Calculated properties

orthorhombic NaAlP₂S₆ (space group Fdd2)
functional: DFT-r2SCAN
effective mass of holes in the c direction: 2.3 m_e
hole mass along the b-axis: 4.6 m_e
mh* along a: 6.1 m_e

monoclinic Li₂Pb(OH)₆ (space group P2₁/c)
functional: DFT-r2SCAN
hole mass along the b-axis: 8.0 m_e
hole effective mass at 2° from the a axis: 8.2 m_e
hole effective mass at 2° from the normal to the ab plane: 32 m_e